First-principles data

CdHg₂Te₄Zn in Pm | PBEsol | v_t (polycrystal) 1.479 km s⁻¹ | elastic Debye temperature θ_D 154.7 K
SnZrSiGeO7 in P1 | PBEsol | v_t (polycrystal) 3.318 km s⁻¹ | elastic Debye temperature θ_D 465.2 K
Fe₆GaMn in P-6m2 | PBEsol (remark: doubtful) | v_t (polycrystal) 3.485 km s⁻¹ | elastic Debye temperature θ_D 521.4 K
Ag₇AuCu in P312 | EAM (force field) | v_t (polycrystal) 1.747 km s⁻¹ | elastic Debye temperature θ_D 230.0 K
AgCd2GaO4 in Ama2 | MACE-MPA-0 (machine-learned potential) | v_t (polycrystal) 1.649 km s⁻¹ | elastic Debye temperature θ_D 223.0 K
ordered Si₀.₅Sn₀.₅ in I2₁2₁2₁ | r2SCAN | v_t (polycrystal) 3.030 km s⁻¹ | elastic Debye temperature θ_D 333.8 K
LiO₂Sb in P2₁/m | rev-vdW-DF2 | v_t (polycrystal) 1.787 km s⁻¹ | elastic Debye temperature θ_D 242.3 K
SnPb5Si4Ge2 in Cm | MACE-MPA-0 (machine-learned potential) | v_t (polycrystal) 1.439 km s⁻¹ | elastic Debye temperature θ_D 154.9 K
Au₄PdY in Cmcm | PBEsol | v_t (polycrystal) 1.381 km s⁻¹ | elastic Debye temperature θ_D 177.8 K
AgCuGa₂Pt₄ in Cmmm | HSE06 | v_t (polycrystal) 1.804 km s⁻¹ | elastic Debye temperature θ_D 247.7 K
Ga₄HfMo₂Ti₅ in C2/m | SevenNet-0 (machine-learned potential) | v_t (polycrystal) 1.436 km s⁻¹ | elastic Debye temperature θ_D 191.6 K
Br₂I₃InK₄ in C2/m | PBEsol | v_t (polycrystal) 1.391 km s⁻¹ | elastic Debye temperature θ_D 135.9 K
Cd₂Mg₂SSe₃ in Pmm2 | PET-OMat-S (machine-learned potential) | v_t (polycrystal) 2.574 km s⁻¹ | elastic Debye temperature θ_D 305.7 K
ordered ZrTe₁.₅Se₀.₅ in Cm | MACE-MPA-0 (machine-learned potential) | v_t (polycrystal) 1.992 km s⁻¹ | elastic Debye temperature θ_D 223.4 K